Simulation summary

## trigonal Fe2CoNi3 (P-3m1)
PBEsol+DMFT results
electronic specific heat coefficient C_el/T: 106.38 mJ/(mol K²)

## tetragonal ZrRhAs (P4/nmm)
PBEsol+DMFT results
electronic specific heat coefficient C_el/T: 5.409 mJ/(mol K²)

## Ti15Ru (Pm-3m)
PBEsol+DMFT results
electronic specific heat coefficient C_el/T: 82.90 mJ/(mol K²)

## tetragonal CoPt4Ni (P4/mmm)
PBEsol+DMFT results
electronic specific heat coefficient C_el/T: 68.52 mJ/(mol K²)

## Cr3Co, (001)-oriented film, ~8 Å thick ({110} of the parent cubic lattice)
PBEsol+DMFT results
electronic specific heat coefficient C_el/T: 39.188 mJ/(mol K²)

## AuCoP (P4/nmm), on the lattice of RhCoP
PBEsol+DMFT results
electronic specific heat coefficient C_el/T: 5.820 mJ/(mol K²)

## tetragonal TiNb2B2 (P4/mbm)
PBEsol+DMFT results
electronic specific heat coefficient C_el/T: 9.045 mJ/(mol K²)

## orthorhombic ordered AlTa0.5Nb0.5Se4 (Immm)
PBEsol+DMFT results
electronic specific heat coefficient C_el/T: 2.364 mJ/(mol K²)

## hexagonal TaMoRu3Ir3 (P-6m2)
PBEsol+DMFT results
electronic specific heat coefficient C_el/T: 14.480 mJ/(mol K²)

## NbAu6Zn (P4/mmm)
PBEsol+DMFT results
electronic specific heat coefficient C_el/T: 17.928 mJ/(mol K²)

## tetragonal YMn2Ga2C (P4/mmm)
PBEsol+DMFT results
electronic specific heat coefficient C_el/T: 52.410 mJ/(mol K²)

## orthorhombic CaMgTi4O8 (Amm2)
PBEsol+DMFT results
electronic specific heat coefficient C_el/T: 25.24 mJ/(mol K²)